First-principles data

[HSE06+D3] LiMgZnGaTe₄ [I4̄]: volume of the conventional unit cell (16 atoms) = 459.5 Å³
[MACE-MPA-0 (machine-learned potential)] iron [Fm3̄m]: volume of the conventional unit cell = 41.18 Å³, number of atoms in the cell = 4
[SCAN+rVV10] RhNiAl₂ [Fm3̄m]: volume of the conventional unit cell = 197.1 Å³, number of formula units Z = 4
[SevenNet-0 (machine-learned potential)] TiRhCoTl [F4̄3m]: volume of the conventional unit cell (16 atoms) = 250.7 Å³
[PET-OMat-S (machine-learned potential)] In₂BSb₃ [I4̄m2]: volume of the conventional unit cell (Z = 2) = 356.1 Å³
[r²SCAN] Sc₂Ag₁₂Al₇ [P3̄]: volume of the conventional unit cell (21 atoms) = 360.4 Å³, volume per atom = 17.16 Å³
[PBEsol] B₅P₂AsSb₂ [Imm2]: volume of the conventional unit cell = 286.6 Å³, number of formula units Z = 2
[PET-OMAD-S (machine-learned potential)] Cd₂Pb₂SSe₃ [P3m1]: volume of the conventional unit cell = 252.1 Å³, number of formula units Z = 1
[r2SCAN+U] CsMnO₂ [I4₁/amd]: volume of the conventional unit cell (16 atoms) = 319.7 Å³, volume per atom = 19.98 Å³
[r2SCAN+D4] BiOSe [I4/mmm]: volume of the conventional unit cell (12 atoms) = 245.0 Å³
[PBE] PdCo2 [P-3m1]: volume of the conventional unit cell = 37.72 Å³, number of atoms in the cell = 3
[HSE06] SrMg4 [I4/m]: volume of the conventional unit cell = 283.4 Å³, number of atoms in the cell = 10, volume per atom = 28.34 Å³